| Compound | Method | Remark | Result |
|---|---|---|---|
| amorphous GeSbSe (atomic ratio Ge:Sb:Se = 32:27:41) | r2SCAN+rVV10 | a learned potential made the glass; this method failed its lab check; its conductivities tend to be low | vibrational thermal conductivity at 600 K in the Allen–Feldman model 0.171 W/(m·K) |
| amorphous Si93H7 at 2.303 g/cm³ | r2SCAN+rVV10 | a learned potential made the glass; this method failed its lab check; its conductivities tend to be low | vibrational thermal conductivity at 100 K in the Allen–Feldman model 0.437 W/(m·K); vibrational thermal conductivity at 150 K in the Allen–Feldman model 0.571 W/(m·K); vibrational thermal conductivity at 200 K in the Allen–Feldman model 0.647 W/(m·K); vibrational thermal conductivity at 250 K in the Allen–Feldman model 0.693 W/(m·K); vibrational thermal conductivity at 400 K in the Allen–Feldman model 0.753 W/(m·K); vibrational thermal conductivity at 500 K in the Allen–Feldman model 0.768 W/(m·K) |
| amorphous Bi68Nb20Ti12 oxide | r2SCAN+rVV10 | a learned potential made the glass; this method failed its lab check; its conductivities tend to be low | vibrational thermal conductivity at 600 K in the Allen–Feldman model 0.665 W/(m·K) |
| amorphous Si64N31H5 at 2.608 g/cm³ | r2SCAN+rVV10 | a learned potential made the glass; this method failed its lab check; its conductivities tend to be low | vibrational thermal conductivity at 100 K in the Allen–Feldman model 0.425 W/(m·K); vibrational thermal conductivity at 150 K in the Allen–Feldman model 0.610 W/(m·K); vibrational thermal conductivity at 200 K in the Allen–Feldman model 0.730 W/(m·K); vibrational thermal conductivity at 250 K in the Allen–Feldman model 0.808 W/(m·K); vibrational thermal conductivity at 400 K in the Allen–Feldman model 0.924 W/(m·K); vibrational thermal conductivity at 500 K in the Allen–Feldman model 0.958 W/(m·K) |
| amorphous GeTeS (atomic ratio Ge:Te:S = 5:52:43) | r2SCAN+rVV10 | a learned potential made the glass; this method failed its lab check; its conductivities tend to be low | vibrational thermal conductivity at 600 K in the Allen–Feldman model 0.137 W/(m·K) |
| amorphous Ti–Bi–O (24.3 at.% Ti, 10.9 at.% Bi and 64.9 at.% O) | r2SCAN+rVV10 | a learned potential made the glass; this method failed its lab check; its conductivities tend to be low | vibrational thermal conductivity at 600 K in the Allen–Feldman model 1.05 W/(m·K) |
| amorphous SiC:H (20 at.% Si, 54 at.% C and 26 at.% H, ρ = 1.998 g/cm³) | r2SCAN+rVV10 | a learned potential made the glass; this method failed its lab check; its conductivities tend to be low | vibrational thermal conductivity at 600 K in the Allen–Feldman model 0.923 W/(m·K) |
| amorphous GeAsS (atomic ratio Ge:As:S = 29:34:37) | r2SCAN+rVV10 | a learned potential made the glass; this method failed its lab check; its conductivities tend to be low | vibrational thermal conductivity at 600 K in the Allen–Feldman model 0.198 W/(m·K) |